Q: What does r2SCAN+rVV10 give for a film of Ba2BiSbO6 (0001) on lead iodide (0001) [4H polytype]?
A: The work per unit area to separate the interface into two free surfaces is 0.21 J m⁻² and the minimum atom–atom distance between film and substrate is 3.55 angstrom.